cubic Ni3MgH (Pm-3m, No. 221) by DFT (r2SCAN) => magnetic moment per atom 0.2 μ_B/atom
LuSiH4Cl3 (R-3) by r2SCAN+rVV10 => magnetic moment per atom 0.0 μ_B/atom
Pa7Fe (Cmcm) by DFT-PBEsol => magnetic moment per atom 0.0 μ_B/atom
monoclinic Cu2NiMn2 (C2/m, No. 12) by DFT (r2SCAN) => magnetic moment per atom 0.0 μ_B/atom
Li4O (R-3m) by DFT (r2SCAN) => magnetic moment per atom 0.0 μ_B/atom
monoclinic SnRuLa (C2/m, No. 12) by DFT (r2SCAN) => magnetic moment per atom 0.0 μ_B/atom
rhombohedral Zr2RhSe6 (R-3, No. 148) by DFT (r2SCAN) => magnetic moment per atom 0.0 μ_B/atom
cubic Sn12Al11Ba4 (I-43m, No. 217) by r2SCAN+rVV10 => magnetic moment per atom 0.0 μ_B/atom